| compound | space group | case | functional | work function [eV] |
|---|---|---|---|---|
| Y4GeS3 | I4/mmm | (101) surface, ending in YS over YS and YGe | r2SCAN | 2.1 |
| (101̄0) Mg₄RhIrGe₂ surface | P6̄m2, #187 | top layer a half-occupied layer of Ge, then Mg₂Rh | r2SCAN | 4.1 |